First-principles data

Within r²SCAN, calcium platinum copper silicide (CaPtCuSi2) (I-4m2) is found to have a Fermi-level DOS projected onto Ca 3d orbitals (per eV per Ca atom) of 0.37, a Fermi-level DOS projected onto Pt 5d orbitals (per eV per Pt atom) of 0.38, a Fermi-level DOS projected onto Cu 3d orbitals (per eV per Cu atom) of 0.16 and a Fermi-level DOS projected onto Si 3p orbitals (per eV per Si atom) of 0.43. Within r²SCAN, titanium sulfide (TiS2) (I4/m) (remark: elastically unstable) is found to have a stiffness matrix element C16 of -10.4 GPa. Within r2SCAN+rVV10, manganese platinum telluride (MnPtTe4) (C2/m) is found to have a DOS(E_F) (with SOC) of 0.33 per eV per atom. K2Mn(OH)6 (R-3) was studied in r2SCAN+U, where its EFG tensor eigenvalue V_zz for H equals 3.79 ×10²¹ V/m², its EFG asymmetry parameter η at the H site equals 0.04, its H NQCC (absolute value) equals 0.262 MHz and its highest zero-field quadrupole resonance frequency of the H nuclei equals 0.199 MHz. Within r²SCAN, Ta4Co3 (P6/mmm) is found to have an abs. cross section per particle volume (small sphere in water, 400–700 nm) of 9.6 μm²/μm³ and an abs. cross section per particle volume (small sphere in water, 700–1350 nm) of 3.4 μm²/μm³. Within r²SCAN, VRu3Si2 (P4/mmm) is found to have an E_form of -0.58 eV per atom. Within r²SCAN, Ti6CN (P-31c) is found to have a percentage change in lattice constant a for a volume change of 1% of 0.35 and a per cent change in c-axis length for a unit-cell volume change of 1 per cent of 0.31. intermetallic Ti2Cu2Zn (I4/mmm) was studied in r²SCAN, where its worst-axis resistivity scaling figure of merit ρ_0 × λ equals 14.7 ×10⁻¹⁶ Ω m². Within MS-B86bl, intermetallic Cr2Pd (P4/nmm) (at 2 GPa) is found to have a mean atomic volume of 12.4 Å3/atom. Within r²SCAN, Rh2SiSb (P21/m) is found to have a Fermi-level DOS projected onto Rh 4d orbitals (per eV per Rh atom) of 0.17, a Fermi-level DOS projected onto Si 3p orbitals (per eV per Si atom) of 0.11, a Fermi-level DOS projected onto Sb 5s orbitals (per eV per Sb atom) of 0.033 and a Fermi-level DOS projected onto Sb 5p orbitals (per eV per Sb atom) of 0.15. Within r²SCAN, In2B2PAs3 (Cm) (+1.5% biaxial strain in the (010) plane) is found to have a strain energy per atom of 5.114 meV per atom and an average in-plane stress (σ_xx + σ_yy)/2 (tensile > 0) of 2.792 GPa. BaGeF6 (R-3m) was studied in r²SCAN, where its number of 5p electrons per barium atom in filled states equals 6.0, its DOS-weighted average of E − E_VBM over occupied Ba 5p states equals -8.95 eV, its number of 4s electrons per germanium atom in filled states equals 0.5, its DOS-weighted average of E − E_VBM over occupied Ge 4s states equals -6.32 eV, its number of 4p electrons per germanium atom in filled states equals 0.7 and its DOS-weighted average of E − E_VBM over occupied Ge 4p states equals -3.64 eV.